Computed values

Ba3Sr3In2Ir2O12 (space group No. 155) / r2SCAN meta-GGA / unit cell volume (hexagonal axes): 992.6 Å³ / number of formula units Z: 3